DFT results

When LaV$_{3}$O$_{9}$ (space group P2$_{1}$/m) (evaluated at temperature T = 600 K) is calculated with DFT (r2SCAN), the ω at 50% κ$_{ph}$ accumulation is 63 cm⁻¹ and the ω at 90% κ$_{ph}$ accumulation is 607 cm⁻¹. When Tl3K2RbBr6 (space group C2/m, monoclinic) is calculated with r2SCAN+rVV10, the mean atomic volume is 36.4 A^3/atom.